First-principles data

r2SCAN+U and HSE06 gives SrMo2(PO4)3 in P-1 a strongest IR peak position of 952 1/cm, an infrared intensity IIR of the strongest IR-active phonon of 2799 km/mol, a sum of IR intensities of 18724 km/mol and a highest polar LO phonon frequency of 1245 1/cm.